Computed values

Q: What does r2SCAN with HSE06 band edges give for Al substituting for Ge (Al_Ge) in Mg2GeSe4 (space group Pnma) (remark: further charges may be stable)?
A: The no. of unpaired electrons for defect charge 0 is 1 and the no. of unpaired electrons for defect charge -1 is 0.00.

Task: estimate the r2SCAN+rVV10 with HSE06 band edges result for interstitial Te (Te_i) in magnesium cadmium telluride (MgCdTe2) (space group Pmn21) (in the growth regime where the defect forms most readily) (remark: further charges may be stable).
Answer: midgap formation energy 1.40 eV